[DFT (r2SCAN)] orthorhombic CdBiP in I2₁2₁2₁: cell volume V = 332.1 Å³, number of atoms in the cell = 12
[DFT (PBEsol)] tetragonal Ni₂B in I4/mcm: cell volume V = 101.9 Å³, number of atoms in the cell = 12
[HSEsol] cubic Ge₃Sb₄O₁₂ in I4̄3d: cell volume V = 1142 Å³, number of formula units Z = 4
[DFT (r2SCAN)] trigonal La₁₄Co₃Pt₆ in P3m1: cell volume V (Z = 1) = 638.7 Å³
[DFT (r2SCAN)] cubic MgHgF₃ in Pm3̄m: cell volume V = 63.49 Å³, number of formula units Z = 1
[r2SCAN+rVV10] monoclinic Ba₃Se₄ in C2/m: cell volume V (14 atoms) = 496.9 Å³
[DFT (r2SCAN)] cubic MoMnIrGe in F4̄3m (remark: doubtful): cell volume V = 224.7 Å³, number of atoms in the cell = 16, volume per atom = 14.04 Å³
[r2SCAN+SOC] rhombohedral CdSn₄S₅ in R3̄m: cell volume V (hexagonal axes) = 710.8 Å³, number of atoms in the cell = 30
[r2SCAN+rVV10] orthorhombic GaVI₃ in Cmcm: cell volume V (20 atoms) = 633.6 Å³
[r2SCAN+rVV10] orthorhombic CrICl in Pmmn: cell volume V = 174.4 Å³, number of atoms in the cell = 6, volume per atom = 29.06 Å³
[SCAN+rVV10] rhombohedral SnSSe in R3m (remark: doubtful: it relaxed to a cell whose proportions differ from the given one's by over 8%): cell volume V (hexagonal axes, Z = 6) = 429.9 Å³
[optB88-vdW] CdCo2P2 in I4/mmm: cell volume V (Z = 2) = 136.9 Å³
[MACE-MPA-0 (machine-learned potential)] VTi5Al2 in R-3m: cell volume V (hexagonal axes) = 377.4 Å³, number of formula units Z = 3, volume per atom = 15.73 Å³
[PBE+D3(BJ)] Zn3Bi2S2Cl8 in C2/m: cell volume V = 709.5 Å³, number of formula units Z = 2, volume per atom = 23.65 Å³
[CHGNet 0.3.0 (machine-learned potential)] CuAl in R-3m: cell volume V (hexagonal axes, Z = 6) = 167.9 Å³
[r2SCAN+rVV10] cubic Ge₃Se₄ in Fd3̄m: cell volume V (56 atoms) = 1368 Å³